First-principles data

amorphous Al0.87Si0.13O1.565 by r²SCAN+rVV10 (remark: a learned potential made the glass; this method failed its lab check; its conductivities tend to be low) → thermal conductivity (Allen-Feldman, 600 K) 1.74 W/mK
amorphous In46Ge22Sn19Zn13 oxide by r²SCAN+rVV10 (remark: a learned potential made the glass; this method failed its lab check; its conductivities tend to be low) → thermal conductivity (Allen-Feldman, 100 K) 0.429 W/mK, thermal conductivity (Allen-Feldman, 150 K) 0.561 W/mK, thermal conductivity (Allen-Feldman, 200 K) 0.651 W/mK, thermal conductivity (Allen-Feldman, 250 K) 0.713 W/mK, thermal conductivity (Allen-Feldman, 400 K) 0.810 W/mK, thermal conductivity (Allen-Feldman, 500 K) 0.839 W/mK
amorphous C56B44 at 2.977 g/cm³ by r²SCAN+rVV10 (remark: a learned potential made the glass; the glass is under strong stress; this method failed its lab check; its conductivities tend to be low) → thermal conductivity (Allen-Feldman, 100 K) 0.476 W/mK, thermal conductivity (Allen-Feldman, 150 K) 0.918 W/mK, thermal conductivity (Allen-Feldman, 200 K) 1.36 W/mK, thermal conductivity (Allen-Feldman, 250 K) 1.74 W/mK, thermal conductivity (Allen-Feldman, 400 K) 2.53 W/mK, thermal conductivity (Allen-Feldman, 500 K) 2.83 W/mK
amorphous Hf0.58La0.23Si0.14Al0.05O1.86 by r²SCAN+rVV10 (remark: a learned potential made the glass; this method failed its lab check; its conductivities tend to be low) → thermal conductivity (Allen-Feldman, 100 K) 0.374 W/mK, thermal conductivity (Allen-Feldman, 150 K) 0.503 W/mK, thermal conductivity (Allen-Feldman, 200 K) 0.599 W/mK, thermal conductivity (Allen-Feldman, 250 K) 0.667 W/mK, thermal conductivity (Allen-Feldman, 400 K) 0.777 W/mK, thermal conductivity (Allen-Feldman, 500 K) 0.811 W/mK
amorphous Sb51Si13Te36 by r²SCAN+rVV10 (remark: a learned potential made the glass; this method failed its lab check; its conductivities tend to be low) → thermal conductivity (Allen-Feldman, 600 K) 0.141 W/mK
amorphous Nb0.7Si0.22Ta0.08O2.39 by r²SCAN+rVV10 (remark: a learned potential made the glass; the cells have voids; this method failed its lab check; its conductivities tend to be low) → thermal conductivity (Allen-Feldman, 600 K) 0.878 W/mK
amorphous As21Sb40Se30Si9 by r²SCAN+rVV10 (remark: a learned potential made the glass; this method failed its lab check; its conductivities tend to be low) → thermal conductivity (Allen-Feldman, 600 K) 0.147 W/mK
amorphous As18Se82 by r²SCAN+rVV10 (remark: a learned potential made the glass; this method failed its lab check; its conductivities tend to be low) → thermal conductivity (Allen-Feldman, 100 K) 0.129 W/mK, thermal conductivity (Allen-Feldman, 150 K) 0.136 W/mK, thermal conductivity (Allen-Feldman, 200 K) 0.139 W/mK, thermal conductivity (Allen-Feldman, 250 K) 0.140 W/mK, thermal conductivity (Allen-Feldman, 400 K) 0.142 W/mK, thermal conductivity (Allen-Feldman, 500 K) 0.142 W/mK
amorphous Hf0.7Si0.3O2 by r²SCAN+rVV10 (remark: a learned potential made the glass; this method failed its lab check; its conductivities tend to be low) → thermal conductivity (Allen-Feldman, 600 K) 0.820 W/mK
amorphous In69Sn19W7Mg5 oxide by r²SCAN+rVV10 (remark: a learned potential made the glass; this method failed its lab check; its conductivities tend to be low) → thermal conductivity (Allen-Feldman, 100 K) 0.413 W/mK, thermal conductivity (Allen-Feldman, 150 K) 0.539 W/mK, thermal conductivity (Allen-Feldman, 200 K) 0.628 W/mK, thermal conductivity (Allen-Feldman, 250 K) 0.690 W/mK, thermal conductivity (Allen-Feldman, 400 K) 0.785 W/mK, thermal conductivity (Allen-Feldman, 500 K) 0.814 W/mK
amorphous Ti0.52La0.36Al0.12O1.76 by r²SCAN+rVV10 (remark: a learned potential made the glass; this method failed its lab check; its conductivities tend to be low) → thermal conductivity (Allen-Feldman, 600 K) 1.03 W/mK
amorphous Si0.81N0.19 (2.513 g/cm3) by r²SCAN+rVV10 (remark: a learned potential made the glass; this method failed its lab check; its conductivities tend to be low) → thermal conductivity (Allen-Feldman, 600 K) 0.873 W/mK
amorphous Zr0.76Hf0.12Ti0.12O2 by r²SCAN+rVV10 (remark: a learned potential made the glass; this method failed its lab check; its conductivities tend to be low) → thermal conductivity (Allen-Feldman, 600 K) 1.19 W/mK
amorphous Hf60Al16Zr16Si8 oxide by r²SCAN+rVV10 (remark: a learned potential made the glass; this method failed its lab check; its conductivities tend to be low) → thermal conductivity (Allen-Feldman, 100 K) 0.387 W/mK, thermal conductivity (Allen-Feldman, 150 K) 0.550 W/mK, thermal conductivity (Allen-Feldman, 200 K) 0.678 W/mK, thermal conductivity (Allen-Feldman, 250 K) 0.773 W/mK, thermal conductivity (Allen-Feldman, 400 K) 0.930 W/mK, thermal conductivity (Allen-Feldman, 500 K) 0.979 W/mK
amorphous In0.62Zn0.25Si0.13O1.44 by r²SCAN+rVV10 (remark: a learned potential made the glass; this method failed its lab check; its conductivities tend to be low) → thermal conductivity (Allen-Feldman, 100 K) 0.419 W/mK, thermal conductivity (Allen-Feldman, 150 K) 0.538 W/mK, thermal conductivity (Allen-Feldman, 200 K) 0.617 W/mK, thermal conductivity (Allen-Feldman, 250 K) 0.670 W/mK, thermal conductivity (Allen-Feldman, 400 K) 0.751 W/mK, thermal conductivity (Allen-Feldman, 500 K) 0.774 W/mK
amorphous C–H (94 at.% C and 6 at.% H, 3.468 g/cm3) by r²SCAN+rVV10 (remark: a learned potential made the glass; the glass is under strong stress; this method failed its lab check; its conductivities tend to be low) → thermal conductivity (Allen-Feldman, 100 K) 0.466 W/mK, thermal conductivity (Allen-Feldman, 150 K) 0.996 W/mK, thermal conductivity (Allen-Feldman, 200 K) 1.58 W/mK, thermal conductivity (Allen-Feldman, 250 K) 2.14 W/mK, thermal conductivity (Allen-Feldman, 400 K) 3.44 W/mK, thermal conductivity (Allen-Feldman, 500 K) 3.99 W/mK